According to LDA, Ag2CdGeS4 (I-4, #82) (+2.25% biaxial strain in the (001) plane) has a volume per atom of 22 A^3/atom. At the rev-vdW-DF2 level, VTiPtSe6 (P3m1, #156) shows a volume per atom of 21 A^3/atom. According to r2SCAN+rVV10 with HSE06 band edges, W5Si3(110) deposited on InGaAs2(100) [zincblende (110)] (remark: this method failed a lab check: a barrier's change between two metals on one substrate) has a φBn of -0.219 eV and a φBp of 0.778 eV. At the r2SCAN+rVV10 level, Ba5RhI5 (C2/m, #12) shows a N(EF) including spin-orbit coupling of 0.32 per eV per atom. At the LDA level, Mn3B4 (Immm) shows a net spin moment of 0.2 μB per atom. According to r2SCAN+rVV10, LiTmIn2Cl6 (P2_1/c, #14) has a hole effective mass perpendicular to the ab plane of 0.89 mₑ, an effective mass of holes in the a direction of 3.2 mₑ and a b-axis hole mass mh,b of 4.7 mₑ. At the r2SCAN level, interstitial He in Hf5Pd3 (P4/mmm) shows a He binding energy (one added atom) of -2.69 eV and a net cell magnetic moment change ΔM for one added He atom of 0.00 Bohr magnetons. At the r2SCAN level, Pd6InO8 (Fm-3m) shows a Pd 4d orbital occupancy per atom of 8.5, a palladium 4d band centre (filled states only, Fermi level at zero) of -2.09 eV, an In 5s orbital occupancy per atom of 0.6, an indium 5s band centre (filled states only, Fermi level at zero) of -4.60 eV, an In 5p orbital occupancy per atom of 0.7 and an indium 5p band centre (filled states only, Fermi level at zero) of -4.31 eV. At the HSE06 with spin–orbit coupling level, hole transport in CsSb2F7 (C2/c, #15) shows a max. power factor/τ (T = 300 K) of 5.5 ×10¹⁰ W/(m K² s), a max. power factor/τ (T = 600 K) of 9.7 ×10¹⁰ W/(m K² s) and a max. power factor/τ (T = 900 K) of 12 ×10¹⁰ W/(m K² s). At the PBE0 level, Zn on Ga's site next to a vacancy of In in InGaZnO4 (P2/m) (an ordered alloy) (remark: Zn_Ga–v_In(0) can rearrange into a lower defect; the host may rearrange around Zn_Ga–v_In(0); Zn_Ga–v_In can rearrange into a lower defect; the host may rearrange around v_In(0)) shows a complex binding energy (Zn(Ga) (q = 0) + Va(In) (q = 0) → (Zn(Ga)–Va(In)) (q = 0), positive = bound) of 0.71 eV. According to r2SCAN with spin–orbit coupling, Ag3NbSe2S2 (Cmm2) has an intrinsic a-axis conductivity normalised by the relaxation time τ at 900 K of 0.00041 ×10¹⁸ per Ω m s, an intrinsic b-axis conductivity per unit relaxation time (σb/τ) at T = 900 K of 0.00043 ×10¹⁸ per Ω m s and a conductivity-to-relaxation-time ratio (undoped, c direction, 900 K) of 0.00038 ×10¹⁸ per Ω m s. At the r2SCAN+rVV10 level, C6H3KN8O9 (P-1, #2) shows an electron effective mass mn* (density of states) of 7.2 mₑ, a NC (300 K) of 4.9e+20 per cm³, an energy distance from the lowest conduction band to the next of 0.01 eV, a hole effective mass mh* of 8.7 mₑ, a density of states effective mass of holes of 9.4 mₑ and a 300 K effective density of valence-band states NV of 7.3e+20 per cm³.